Computed values

Q: What does r²SCAN+rVV10 with HSE06 band edges give for the BeS(111)B (F-43m)/MoSe$_{2}$(0001) (P6$_{3}$/mmc) interface?
A: The hole barrier from BeS into MoSe$_{2}$ is -0.143 eV and the electron barrier from MoSe$_{2}$ into BeS is 2.53 eV.

Task: estimate the DFT-r2SCAN result for Co3 Mn1 Te4 (P-43m).
Answer: g(E$_{F}$) 0.15 per eV per atom

Task: estimate the HSE06 + SOC result for silver carbonate (P2$_{1}$/m).
Answer: σ/τ in the direction of maximum conductivity at zero doping and T = 900 K 0.00014 ×10¹⁸ per Ω m s and undoped electrical conductivity over relaxation time along the second principal axis at 900 K 8.8e-05 ×10¹⁸ per Ω m s

Task: estimate the DFT-r2SCAN result for Cu6 Gd1 (Pnma).
Answer: ΔH$_{f}$ -0.13 eV/atom